Calculated properties

crystal; symmetry; functional; cell volume [Å³]; number of atoms in the cell
Rb2SCl4; I4/mmm; r2SCAN; 456.1; 14